Computed values

4H-SiC grown at T = 1500 °C with anion share 1 and doped with Al to 10^17 cm^-3 by VASP (PBEsol with hybrid band edges) -> log10 of the holes per cm³ 15.26, supersaturation -1.40 eV